Computed values

* MnTe$_6$O$_{13}$ (space group R$\bar{3}$, #148): r2SCAN+U shifted to the HSE06 gap direct-transition absorption onset at α = 1 × 10⁴ cm⁻¹ 3.61 eV, theoretical blueshift of the absorption onset from the bandgap 0.08 eV, direct-transition absorption onset at α = 10 × 10⁴ cm⁻¹ 4.46 eV, α$_{direct}$ at λ = 589 nm 0.00 per μm, ideal PCE at 0.5 μm absorber thickness (direct transitions only) 0.9 %
* TlBaMg3V3O12 (space group Imma): an optimally tuned hybrid with spin-orbit coupling theoretical bandgap 4.3 eV
* Dy$_2$O$_3$ (space group Ia$\bar{3}$, #206), Ge replacing Dy, site at 0 0 0, multiplicity 8, Wyckoff letter a: DD-RSH-CAM (remark: 4f levels left out) trap level E$_t$ − E$_v$ (+/-) 4.43 eV, trap depth E$_c$ − E$_t$ (+/-) 2.48 eV
* AsSe$_2$ (space group C2/m, #12): r2SCAN + spin-orbit coupling magnitude of the valence-band spin splitting 0.00 meV, k-linear spin-splitting coefficient of the valence band 0.00 eV Å, conduction-band spin splitting 0.00 meV, spin-splitting coefficient α for conduction electrons 0.00 eV Å